With r2SCANh, we obtain for MoBO3 (R-3c) a total magnetic moment of 0.00 μB per formula unit.
Calculations on ScLuCl6 (R-3) with DFT-r2SCAN yield a total magnetic moment per formula unit of 0.00 μB.
Calculations on ZnNi5K3As6 (Imm2) with r2SCAN+rVV10 yield a total magnetization of 0.00 μB per formula unit.
With r2SCAN+SOC, we obtain for PtMoTe4 (P-3m1) (remark: doubtful: the run may have ended in a false, metastable or unconverged electronic or spin state) a net moment of 0.00 μB/formula unit.
Calculations on FeOSe (P2_1/c) with DFT-r2SCAN yield a magnetic moment of 0.00 μB per formula unit.
With DFT-r2SCAN, we obtain for Cd3Li2B2S7 (P1) a magnetic moment per formula unit of 0.00 μB.
With DFT-r2SCAN, we obtain for GdRh2In (P4/mmm) a net magnetic moment of 7.03 μB per formula unit.
With DFT-r2SCAN, we obtain for Y4MgCo6Ge6 (Im-3m) (remark: the magnetic order is undecided) a net magnetic moment of 0.00 μB/formula unit.